CsRbIr2Ta2O12 [Imm2], temperature: 300 by Boltzmann equation in r²SCAN (remark: without scattering by spins) -> mean lattice thermal conductivity in r2SCAN at 300 K 2.39 W/(m K), lattice thermal conductivity in its worst direction at 300 K by the Boltzmann equation in r2SCAN 2.23 W/(m K), ratio of the best direction's lattice thermal conductivity to the worst's at 300 K by the Boltzmann equation in r2SCAN 1.19
Zn2GeSiN4 [I-4], Si vacancy, in equilibrium with the phases into which the crystal would decompose by r²SCAN with HSE06 band edges (remark: further charges may be stable) -> formation energy with Fermi level in mid gap 6.96 eV
D03-ordered Fe3Al, biaxial ε∥ = +2%, (111) plane by SCAN+rVV10 -> magnetic moment 1.9 μB/atom [experiment: unstrained Fe3Al (Fm-3m): saturation moment per atom 1.3 μB]
barium gallium antimonide (Ba5Ga2Sb) [I4/mcm] by r2SCAN meta-GGA -> field gradient Vzz (Ga) -3.41 ×10²¹ V/m², field gradient's asymmetry (Ga) 0.81, quadrupole coupling size (Ga) 14.1 MHz, highest NQR line (Ga) 7.79 MHz, field gradient Vzz (Sb) 5.60 ×10²¹ V/m², field gradient's asymmetry (Sb) 0.00
TaPt2 intermetallic [I4/mmm] by r2SCAN meta-GGA -> formation energy -0.8 eV/atom
thallium cadmium iron chloride (TlCdFe2Cl8) [P1] by r²SCAN+U+rVV10 -> electron effective mass 15.00 m_e
lithium chromium chloride (Li2CrCl4) [C2/m] by r²SCAN+U -> mean spins with what they induce (Cr) 4 μB
silver scandium zirconium sulfide (Ag2Sc2ZrS6) [P-31m] by HSE06 + spin-orbit coupling -> undoped conductivity over relaxation time (900 K) 0.00045 ×10¹⁸ per Ω m s